First-principles data

At the DFT (r2SCAN) level, Hf₂TaZn₆ (P6/mmm, No. 191) shows an occupation n_5d per Hf atom of 3.7, a band center ε_5d − E_F of occupied Hf states of -2.07 eV, an occupation n_5d per Ta atom of 4.6, a band center ε_5d − E_F of occupied Ta states of -1.95 eV, an occupation n_3d per Zn atom of 9.9 and a band center ε_3d − E_F of occupied Zn states of -7.37 eV.
At the DFT (r2SCAN) level, NiAs-type PtSb shows an occupation n_5d per Pt atom of 9.0, a band center ε_5d − E_F of occupied Pt states of -3.96 eV, an occupation n_5s per Sb atom of 1.7, a band center ε_5s − E_F of occupied Sb states of -9.90 eV, an occupation n_5p per Sb atom of 3.2 and a band center ε_5p − E_F of occupied Sb states of -4.32 eV.